According to DFT-HSE06, MgNaH<sub>3</sub> (Pnma) has a computed energy band gap of 4.53 eV.

According to SOGGA11-X, PbSrSCl<sub>2</sub> (P2/m) (using the SrCaSCl<sub>2</sub> cell parameters) has a computed energy band gap of 4.59 eV.

At the mBEEF level, ordered Na<sub>0.8</sub>Li<sub>0.2</sub>I (R-3m) (+2% equibiaxial strain in (11-20)) shows a computed energy band gap of 4.70 eV.

At the DFT-HSE06 level, CeBa<sub>2</sub>NaF<sub>8</sub> (I-4m2) shows a computed energy band gap of 4.70 eV.

At the rev-vdW-DF2 level, ordered In<sub>0.75</sub>Ga<sub>0.25</sub>Se<sub>0.75</sub>S<sub>0.25</sub> (R3m) (shear strain of +3% between the [1-100] and [0001] directions) shows a computed energy band gap of 0.18 eV.

At the DFT-HSE06 level, α-P<sub>3</sub>N<sub>5</sub> (C2/c) shows a computed energy band gap of 5.06 eV. In the lab, P3N5 (amorphous) shows an optical gap of 5.1 eV (film, approximate value).

According to DFT-r2SCAN, Sn<sub>3</sub>PdSr (I4mm) has a computed energy band gap of 0.00 eV.

According to DFT-HSE06, ordered NiCoSi<sub>0.75</sub>Ge<sub>0.25</sub> (Pm) has a computed energy band gap of 0.00 eV.

At the r²SCAN+rVV10 level, CdSr<sub>2</sub>S<sub>3</sub> (P2/m) shows a computed energy band gap of 2.51 eV.

At the HSE03 level, Zn<sub>2</sub>Ag<sub>4</sub>Ge (Cmmm) shows a computed energy band gap of 0.00 eV.

According to DFT-HSE06, MoO<sub>2</sub>F<sub>2</sub> (Pmc2<sub>1</sub>) has a computed energy band gap of 4.02 eV.

According to r²SCAN+rVV10, BiZn<sub>2</sub>CaSb (P3m1) has a computed energy band gap of 0.00 eV.